{"compound": "amorphous 34.1In2O3-45ZnO-20.9Ga2O3 (mol%)", "method": "r2SCAN with HSE06's shift", "remark": "a learned potential made the glass", "n at 633 nm": 2.054}
{"compound": "amorphous Si50C50 (2.539 g/cc)", "method": "r2SCAN with HSE06's shift", "remark": "a learned potential made the glass; this method failed a lab check: refractive index", "n at 633 nm": 2.868}
{"compound": "amorphous 43.3SnO2-39.8ZnO-17Ga2O3 (mol%)", "method": "r2SCAN with HSE06's shift", "remark": "a learned potential made the glass", "n at 633 nm": 2.024}
{"compound": "amorphous Si57N28H15 (2.643 g/cc)", "method": "r2SCAN with HSE06's shift", "remark": "a learned potential made the glass; this method failed a lab check: refractive index", "n at 633 nm": 3.259}
{"compound": "amorphous Si13B62N14H11 (2.615 g/cc)", "method": "r2SCAN with HSE06's shift", "remark": "a learned potential made the glass; this method failed a lab check: refractive index", "n at 633 nm": 3.412}
{"compound": "amorphous 83.7ZnO-16.3Al2O3 (mol%)", "method": "r2SCAN with HSE06's shift", "remark": "a learned potential made the glass", "n at 633 nm": 1.871}
{"compound": "amorphous Zn62Hf28Al10 oxide", "method": "r2SCAN with HSE06's shift", "remark": "a learned potential made the glass", "n at 633 nm": 1.984}
{"compound": "amorphous 82.4ZnO-7In2O3-10.7WO3 (mol%)", "method": "r2SCAN with HSE06's shift", "remark": "a learned potential made the glass", "n at 633 nm": 2.092}